Calculated properties

| Formula | Symmetry | Theory | Remark | Result |
|---|---|---|---|---|
| a-B0.55Si0.24Y0.21O1.62 | - | r2SCAN+rVV10 | a learned potential made the glass | volumetric mass density 2.972 g/cm^3; E 68.795 GPa; mean cationic coordination number ⟨CN⟩ 4.088; mean bond distance 1.771 Å; per-atom formation energy -2.928 eV atom⁻¹ |
| SmCu2Ge2 | #139 | r²SCAN | - | ρ_calc 8.22 g/cm^3; E_compound − E_competing phases -84 meV per atom; density of states at the Fermi energy 0.24 per eV per atom |
| Ba2WO5 | Pca21 | r²SCAN | - | ρ_calc 6.25 g/cm^3; E_compound − E_competing phases 92 meV per atom; E_coh per atom 6.14 eV atom⁻¹ |
| BaCuTiTe3 | #63 | GGA-PBEsol | - | ρ_calc 6.52 g/cm^3; E_compound − E_competing phases 90 meV per atom; density of states at the Fermi energy 0.71 per eV per atom |
| amorphous Sb38Se33Te29 | - | r2SCAN+rVV10 | a learned potential made the glass | volumetric mass density 5.559 g/cm^3; E 20.183 GPa; mean bond distance 2.762 Å; per-atom formation energy -0.104 eV atom⁻¹ |
| CoPtCuAl3 | #65 | r²SCAN | - | ρ_calc 8.569 g/cm^3; average nearest-neighbor distance ⟨d_NN⟩ 2.502 Å; cell length a 4.089 Å; unit cell dimension b 12.34 Å; c lattice constant 12.24 Å; mean Co-site bond distance (CN = 14) 2.662 Å |
| BiMn2O6 | #162 | r²SCAN | - | ρ_calc 6.89 g/cm^3; E_compound − E_competing phases -7 meV per atom; E_coh per atom 4.60 eV atom⁻¹; density of states at the Fermi energy 0.10 per eV per atom |
| a-B0.59P0.23Al0.18O1.73 | - | r2SCAN+rVV10 | a learned potential made the glass | density d 2.17 g/cm^3 |
| Nb3AlC | #221 | r²SCAN | - | ρ_calc 6.693 g/cm^3; average nearest-neighbor distance ⟨d_NN⟩ 2.321 Å; cell length a 4.288 Å; mean Nb-site bond distance (CN = 2) 2.144 Å |
| silicon monotelluride | #8 | r2SCAN+rVV10 | elastically unstable | ρ_calc 4.21 g/cm^3 |
| a-In0.73Al0.13Sn0.08Ga0.06O1.54 | - | r2SCAN+rVV10 | a learned potential made the glass | density d 6.39 g/cm^3 |
| RbGa3 | #119 | r2SCAN+rVV10 | - | ρ_calc 5.05 g/cm^3; E_compound − E_competing phases -52 meV per atom; E_coh per atom 2.71 eV atom⁻¹ |